Calculated properties

Within r²SCAN+rVV10, In₂Se₆Ta₃ (P6̄m2) is found to have an exfoliation energy of 17.5 meV/Å^2, an energy of exfoliation of 17 meV per atom, an exfoliation energy from a more stable stacking of 26.2 meV/Å^2, a monolayer density of states at the Fermi level of 0.29 per eV per atom and a monolayer work function of 5.50 eV.
S₄TaY (C2/c) was studied in r²SCAN+rVV10, where its exfoliation energy equals 17.1 meV/Å^2, its energy of exfoliation equals 55 meV per atom and its monolayer ionization potential equals 6.74 eV.
Within r²SCAN+rVV10, Bi₃Pt₂Te (P3̄m1) is found to have an exfoliation energy of 52.3 meV/Å^2, an energy of exfoliation of 249 meV per atom, a monolayer density of states at the Fermi level of 0.34 per eV per atom, a monolayer work function of 3.96 eV and a vertical distance between the top and bottom atoms of a layer of 2.83 Å.
Within r²SCAN+rVV10, BaLaRh (R3̄m) is found to have an exfoliation energy of 43.5 meV/Å^2, an energy of exfoliation of 228 meV per atom, an exfoliation energy from a more stable stacking of 47.5 meV/Å^2, a monolayer density of states at the Fermi level of 0.87 per eV per atom and an electrostatic potential step across the monolayer of 0.24 eV.